Task: estimate the r2SCAN result for MgAg2ZnAl (space group P3m1).
Answer: compression modulus 80 GPa

Q: What does r2SCAN give for orthorhombic Au3 Ga5 La2 (space group Ibam)?
A: The lanthanum 5d occupation number per atom is 2.1, the lanthanum 5d band centre (filled states only, Fermi level at zero) is -2.41 eV, the lanthanum 4f occupation number per atom is 0.2, the lanthanum 4f band centre (filled states only, Fermi level at zero) is -1.83 eV, the gold 5d occupation number per atom is 9.5 and the gold 5d band centre (filled states only, Fermi level at zero) is -5.26 eV.

Q: What does r2SCAN give for tetragonal Sc1 Sr3 Zn4 (space group P4/mmm)?
A: The compression modulus is 36 GPa.

Q: What does r2SCAN+rVV10 give for triclinic C13H9ClN2O2S (space group P-1)?
A: The effective electron mass at 5° to the b* axis is 2.5 mₑ and the effective electron mass at 4° to the [101] direction is 15 mₑ.

Q: What does r2SCAN give for rhombohedral Ir1 Mg3 O6 (space group R-3)?
A: The energy by which FM order is favored over the best competing order is -60 meV per magnetic atom.

Q: What does r2SCAN give for monoclinic Ca3 Cu2 O6 Sr1 (space group Cm)?
A: The percent expansion of the a axis for 1% volume expansion is 0.25, the Δb/b (%) per 1% ΔV/V is 0.26 and the axial strain ε_c (%) at a volume strain of 1% is 0.50.

Q: What does r2SCAN give for Y2Zn16Al (space group R3m)?
A: The computed bandgap energy is 0.00 eV.

Q: What does r2SCAN with HSE06 band edges give for a native yttrium interstitial (Y_i) in cubic KY3F10?
A: The acceptor level (0/-1) above E_v is 8.81 eV and the acceptor level (0/-1) below E_c is 0.36 eV.

Task: estimate the r2SCAN+SOC result for monoclinic Ga1 La1 Se2 (space group P21/m).
Answer: hole-band spin splitting 0.00 meV, linear spin-splitting coefficient for holes 0.00 eV Å, CB spin splitting 0.00 meV and linear spin-splitting coefficient of the conduction band 0.00 eV Å

Task: estimate the r2SCAN result for orthorhombic As1 Cu1 La2 S5 (space group Cmc21).
Answer: m_e* (DOS) 0.83 mₑ, N_c at 300 K 1.9e+19 per cm³, energy of the next conduction band above the lowest one 0.15 eV, effective hole mass 0.79 mₑ, valence-band density-of-states effective mass 1.2 mₑ and N_V (300 K) 3.2e+19 per cm³

Task: estimate the r2SCAN result for La3ScIr8 (space group R3m).
Answer: bulk resistivity times mean free path along the axis where the product is largest 33.0 ×10⁻¹⁶ Ω m²

Task: estimate the PBEsol result for rhombohedral Ga1 N7 Sc6 (space group R-3).
Answer: Debye temperature derived from elastic moduli 825.2 K

Q: What does r2SCAN give for amorphous Fe80B15Cr5 (remark: a learned potential made the glass; this method failed its lab check)?
A: The lattice component of the thermal conductivity at 300 K is 0.95 W m-1 K-1.

Q: What does HSEsol give for cubic Be1 Cs1 F1 O4 S1 (space group P213)?
A: The ΔE_f is -2.32 eV per atom.

Q: What does r2SCAN+rVV10 give for orthorhombic Br1 C5 O5 Tc1 (space group Pnma)?
A: The first-neighbor distance r(C–O) is 1.13 Å, the first-neighbor distance r(Tc–C) is 1.91 Å and the first-neighbor distance r(Tc–Br) is 2.63 Å.

Task: estimate the r2SCAN+rVV10 result for Ti0.88Al0.12O1.94 glass (remark: a learned potential made the glass).
Answer: isochoric specific heat capacity from harmonic phonons at 500 K 0.836 kJ/(kg K) and isochoric specific heat capacity from harmonic phonons at 600 K 0.870 kJ/(kg K)

Task: estimate the r2SCAN+D3(BJ) result for monoclinic O8 Pt1 S1 Se1 (space group Cm) (remark: doubtful: it relaxed to a cell whose proportions differ from the given one's by over 8%).
Answer: ΔE_f -0.77 eV per atom

Q: What does r2SCAN give for tetragonal Ge1 Se1 Y1 (space group P4/nmm)?
A: The ħω_p (intraband, unscreened) is 5.33 eV, the minimum unscreened ħω_p over polarizations is 0.93 eV, the lowest plasmon frequency is 17.03 eV, the −ε′/ε″ (633 nm) is 0.36 and the fraction of incident sunlight absorbed by an opaque specimen is 47 %.

Q: What does r2SCAN+rVV10 give for the 237Np Mössbauer spectrum of Rb4CrNp3S8 (space group R-3m)?
A: The Np isomer shift relative to NpAl2 is 16 mm/s.

Task: estimate the r2SCAN result for triclinic Ag3 Cs1 F6 (space group P1).
Answer: total magnetic moment per atom 0.00 μB per atom

Task: estimate the WC result for rhombohedral N2 Ti1 V1 (space group R-3m) (+2.4% uniaxial strain along [11-20], other dimensions held).
Answer: DOS near E_F (about ±0.2 eV) 0.567 states/eV per atom and mean magnitude of the group velocity on the Fermi surface 4.467 10⁵ m/s

Task: estimate the r2SCAN+SOC result for holes in BaTi2O5 (space group C2/m).
Answer: (PF/τ)_max (300 K) 5.5 ×10¹⁰ W/(m K² s), (PF/τ)_max (600 K) 8.5 ×10¹⁰ W/(m K² s) and (PF/τ)_max (900 K) 12 ×10¹⁰ W/(m K² s)

Q: What does LDA give for Re substituting for Mg in Mg2C3 (space group Pnnm) (12.5% Re) (remark: doubtful)?
A: The total spin moment m_s of the cell is 0.052 μ_B and the largest local spin magnetic moment μ_spin is 0.023 μ_B.

Task: estimate the HSE06 result for orthorhombic S3 Sb1 Ti1 (space group Pnma).
Answer: computed bandgap energy 0.81 eV